Computed values

Q: What does r2SCAN+rVV10 give for RbLiSbCl₆ (P312)?
A: The enthalpy of formation is -1.51 eV/atom.

Task: estimate the r2SCAN+U result for V₂MoSiO₆ (P1).
Answer: enthalpy of formation -2.42 eV/atom

Q: What does HSE06+D3(BJ) give for WMo₂S₅Se (P3m1)?
A: The enthalpy of formation is -1.00 eV/atom.

Q: What does rev-vdW-DF2 give for Ag₂CuSi (P4/mmm) (remark: doubtful: it includes the strain energy of another functional's geometry)?
A: The enthalpy of formation is 0.25 eV/atom.